Simulation summary

uranium ruthenium germanide (U4Ru7Ge6) in #229 was studied in r2SCAN, where its plasma energy equals 2.34 eV, its root-mean-square Fermi velocity equals 1.77 ×10⁵ m/s, its figure of merit ρ0λ equals 20.7 ×10⁻¹⁶ Ω m² and its spin polarization of the current equals -46 %. lanthanum vanadium nitride (La2V2N3) in #12 was studied in r2SCAN, where its plasma energy equals 2.29 eV, its root-mean-square Fermi velocity equals 2.43 ×10⁵ m/s, its figure of merit ρ0λ equals 24.6 ×10⁻¹⁶ Ω m², its minimum unscreened plasma frequency equals 1.85 eV, its maximum plasma frequency equals 2.55 eV and its best-axis ρλ equals 21.1 ×10⁻¹⁶ Ω m². Within r2SCAN, Ba2Sn6Bi intermetallic in #164 is found to have a plasma energy of 4.17 eV, a root-mean-square Fermi velocity of 7.07 ×10⁵ m/s, a figure of merit ρ0λ of 21.3 ×10⁻¹⁶ Ω m², a minimum unscreened plasma frequency of 3.16 eV, a maximum plasma frequency of 4.59 eV and a best-axis ρλ of 18.0 ×10⁻¹⁶ Ω m². vanadium tungsten silicide (V2WSi2) in #127 was studied in r2SCAN, where its plasma energy equals 3.78 eV, its root-mean-square Fermi velocity equals 3.30 ×10⁵ m/s, its figure of merit ρ0λ equals 12.2 ×10⁻¹⁶ Ω m², its minimum unscreened plasma frequency equals 3.05 eV, its maximum plasma frequency equals 4.09 eV and its best-axis ρλ equals 10.3 ×10⁻¹⁶ Ω m². Within r2SCAN, Sc2MgPd4Al intermetallic in #166 is found to have a plasma energy of 5.75 eV, a root-mean-square Fermi velocity of 6.39 ×10⁵ m/s, a figure of merit ρ0λ of 9.84 ×10⁻¹⁶ Ω m², a minimum unscreened plasma frequency of 5.74 eV, a maximum plasma frequency of 5.76 eV and a best-axis ρλ of 9.79 ×10⁻¹⁶ Ω m². Within r2SCAN, MgHf2Ir3 intermetallic in #123 is found to have a plasma energy of 4.96 eV, a root-mean-square Fermi velocity of 6.52 ×10⁵ m/s, a figure of merit ρ0λ of 14.0 ×10⁻¹⁶ Ω m², a minimum unscreened plasma frequency of 3.38 eV, a maximum plasma frequency of 7.13 eV and a best-axis ρλ of 6.74 ×10⁻¹⁶ Ω m². Hf2Pt2Sn intermetallic in #127 was studied in r2SCAN, where its plasma energy equals 4.37 eV, its root-mean-square Fermi velocity equals 6.18 ×10⁵ m/s, its figure of merit ρ0λ equals 16.8 ×10⁻¹⁶ Ω m², its minimum unscreened plasma frequency equals 3.27 eV, its maximum plasma frequency equals 5.99 eV and its best-axis ρλ equals 9.35 ×10⁻¹⁶ Ω m². Within r2SCAN, Ag2Au4Zn5 intermetallic in #12 is found to have a plasma energy of 6.59 eV, a root-mean-square Fermi velocity of 10.3 ×10⁵ m/s, a figure of merit ρ0λ of 12.9 ×10⁻¹⁶ Ω m², a minimum unscreened plasma frequency of 6.34 eV, a maximum plasma frequency of 6.92 eV and a best-axis ρλ of 12.0 ×10⁻¹⁶ Ω m². Mg2RhBi2 intermetallic in #141 was studied in r2SCAN+rVV10, where its plasma energy equals 3.55 eV, its root-mean-square Fermi velocity equals 5.56 ×10⁵ m/s, its figure of merit ρ0λ equals 22.5 ×10⁻¹⁶ Ω m², its minimum unscreened plasma frequency equals 3.55 eV, its maximum plasma frequency equals 3.56 eV and its best-axis ρλ equals 21.7 ×10⁻¹⁶ Ω m². Within r2SCAN+rVV10, TaPd2Te3 in P21/m is found to have a plasma energy of 2.16 eV, a root-mean-square Fermi velocity of 3.59 ×10⁵ m/s, a figure of merit ρ0λ of 41.6 ×10⁻¹⁶ Ω m², a minimum unscreened plasma frequency of 0.93 eV, a maximum plasma frequency of 3.22 eV and a best-axis ρλ of 20.1 ×10⁻¹⁶ Ω m². Ba4PtSn intermetallic in #15 was studied in r2SCAN, where its plasma energy equals 1.44 eV, its root-mean-square Fermi velocity equals 2.17 ×10⁵ m/s, its figure of merit ρ0λ equals 58.3 ×10⁻¹⁶ Ω m², its minimum unscreened plasma frequency equals 1.18 eV, its maximum plasma frequency equals 1.74 eV and its best-axis ρλ equals 45.6 ×10⁻¹⁶ Ω m². Within r2SCAN, WNi4Pt3 in C2/m is found to have a plasma energy of 2.83 eV, a root-mean-square Fermi velocity of 2.31 ×10⁵ m/s, a figure of merit ρ0λ of 16.0 ×10⁻¹⁶ Ω m², a minimum unscreened plasma frequency of 2.69 eV, a maximum plasma frequency of 2.94 eV and a best-axis ρλ of 14.5 ×10⁻¹⁶ Ω m². HfIn intermetallic in #10 was studied in r2SCAN, where its plasma energy equals 3.89 eV, its root-mean-square Fermi velocity equals 4.19 ×10⁵ m/s, its figure of merit ρ0λ equals 14.4 ×10⁻¹⁶ Ω m², its minimum unscreened plasma frequency equals 3.14 eV, its maximum plasma frequency equals 4.25 eV and its best-axis ρλ equals 12.1 ×10⁻¹⁶ Ω m². ScAu4Zn6 in P-6m2 was studied in r2SCAN, where its plasma energy equals 5.60 eV, its root-mean-square Fermi velocity equals 7.61 ×10⁵ m/s, its figure of merit ρ0λ equals 12.8 ×10⁻¹⁶ Ω m², its minimum unscreened plasma frequency equals 5.29 eV, its maximum plasma frequency equals 6.17 eV and its best-axis ρλ equals 10.7 ×10⁻¹⁶ Ω m². Within r2SCAN, Fe2AuAl3 in P4/mmm is found to have a plasma energy of 3.44 eV, a root-mean-square Fermi velocity of 3.57 ×10⁵ m/s, a figure of merit ρ0λ of 16.2 ×10⁻¹⁶ Ω m², a minimum unscreened plasma frequency of 2.03 eV, a maximum plasma frequency of 3.96 eV and a best-axis ρλ of 12.1 ×10⁻¹⁶ Ω m². Ti6ZnBi intermetallic in #187 was studied in r2SCAN, where its plasma energy equals 2.20 eV, its root-mean-square Fermi velocity equals 2.39 ×10⁵ m/s, its figure of merit ρ0λ equals 25.4 ×10⁻¹⁶ Ω m², its minimum unscreened plasma frequency equals 1.76 eV, its maximum plasma frequency equals 2.88 eV and its best-axis ρλ equals 15.0 ×10⁻¹⁶ Ω m².